At the r2SCAN level, Fe<sub>2</sub>Si<sub>3</sub> (space group #60) shows a hole effective mass along the b axis of 0.23 m_0, a hole mass parallel to the c-axis of 0.65 m_0 and a hole effective mass along a of 0.67 m_0.

At the r2SCAN level, Fr<sub>2</sub>NiH<sub>4</sub> (space group #136) shows an ab-plane hole mass of 26 m_0 and a hole mass parallel to the c-axis of 13 m_0.

At the r2SCAN level, Han purple (BaCuSi<sub>2</sub>O<sub>6</sub>) (space group #139) shows an ab-plane hole mass of 14 m_0.

According to r²SCAN+rVV10, CoPaTe<sub>2</sub> (space group #1) has a m*<sub>h</sub> (3° off [01−1]) of 0.39 m_0, a hole effective mass at 4 degrees from the direction perpendicular to the bc plane of 1.3 m_0 and a m*<sub>h</sub> (23° off [011]) of 5.0 m_0.

According to r²SCAN+rVV10, Na3GdCl6 (space group R3) has an ab-plane hole mass of 6.9 m_0 and a hole mass parallel to the c-axis of 3.4 m_0.

At the r²SCAN+U+rVV10 level, KNa<sub>2</sub>CrBr<sub>6</sub> (space group #146) shows an ab-plane hole mass of 12 m_0 and a hole mass parallel to the c-axis of 8.2 m_0.

According to r2SCAN, K<sub>3</sub>Ba<sub>2</sub>AmO<sub>6</sub> (space group #12) has a hole effective mass at 2° from the a axis of 5.3 m_0, a hole effective mass along the b axis of 7.2 m_0 and a hole eff. mass (2° from ab-plane normal) of 13 m_0.

At the r2SCAN level, KTlGeF6 (space group P312) shows an ab-plane hole mass of 1.9 m_0 and a hole mass parallel to the c-axis of 1.9 m_0.

According to r2SCAN, Rb2SiH2F4 (space group C2/m) has a hole effective mass at 14 degrees from the direction perpendicular to the bc plane of 5.5 m_0, a m<sub>h</sub> at 14° to [001] of 8.9 m_0 and a hole effective mass along the b axis of 18 m_0.

According to r²SCAN+rVV10, Ca7SeBr12 (space group R-3) has an ab-plane hole mass of 3.0 m_0 and a hole mass parallel to the c-axis of 4.0 m_0.

At the r²SCAN+rVV10 level, KLiThS<sub>3</sub> (space group #63) shows a hole effective mass along a of 1.0 m_0, a hole effective mass along the b axis of 2.5 m_0 and a hole mass parallel to the c-axis of 5.8 m_0.

According to r²SCAN+rVV10, C12H8AgN2O4 (space group P21/c, #14) has a hole mass parallel to the c-axis of 9.2 m_0 and a hole effective mass along the b axis of 22 m_0.

According to r²SCAN+U+rVV10, RbKCoCl4 (space group P21/m) has a hole effective mass along the b axis of 4.6 m_0, a m*<sub>h</sub> (15° off [10−1]) of 26 m_0 and a m*<sub>h</sub> (3° off [101]) of 33 m_0.

At the r2SCAN level, tetragonal double perovskite Sr<sub>2</sub>ZnWO<sub>6</sub> shows an ab-plane hole mass of 0.90 m_0 and a hole mass parallel to the c-axis of 1.7 m_0.

According to r²SCAN+rVV10, CH<sub>3</sub>O<sub>3</sub>PPb (space group #148) has an ab-plane hole mass of 3.5 m_0 and a hole mass parallel to the c-axis of 1.2 m_0.

At the r2SCAN level, Sr<sub>2</sub>CaF<sub>7</sub> (space group #12) shows a hole effective mass along a* of 7.7 m_0, a hole effective mass along the b axis of 7.7 m_0 and a hole mass parallel to the c-axis of 33 m_0.

At the r²SCAN+rVV10 level, C13H13NO2 (space group Cc) shows a m*<sub>h</sub> (8° off [101]) of 7.3 m_0 and a m*<sub>h</sub> (4° off [10−1]) of 22 m_0.

According to r2SCAN, NaLi<sub>2</sub>YBi<sub>2</sub> (space group #164) has an ab-plane hole mass of 0.69 m_0 and a hole mass parallel to the c-axis of 0.072 m_0.

At the r²SCAN+rVV10 level, C15H13Cl2NOS (space group P-1) shows a m*<sub>h</sub> (18° off [1−11]) of 6.6 m_0 and a m*<sub>h</sub> (22° off [10−1]) of 11 m_0.

At the r²SCAN+rVV10 level, Na2NpCl5 (space group Cmcm) shows a hole mass parallel to the c-axis of 14 m_0.

At the r²SCAN+U level, CoAu<sub>2</sub>F<sub>8</sub> (space group #14) shows a hole effective mass along a of 44 m_0.

At the r²SCAN+U+rVV10 level, MnMoO<sub>4</sub> (space group #82) shows an ab-plane hole mass of 5.4 m_0 and a hole mass parallel to the c-axis of 2.7 m_0.

According to r2SCAN, Ba<sub>3</sub>TeO<sub>4</sub>Cl<sub>2</sub> (space group #38) has a hole effective mass along a of 3.4 m_0, a hole effective mass along the b axis of 3.6 m_0 and a hole mass parallel to the c-axis of 17 m_0.

According to r²SCAN+rVV10, AgPdBr<sub>3</sub> (space group #2) has a m*<sub>h</sub> (15° off [101]) of 1.4 m_0, a m*<sub>h</sub> (25° off [10−1]) of 4.3 m_0 and an effective mass of holes at 12° to the ac-plane normal of 4.5 m_0.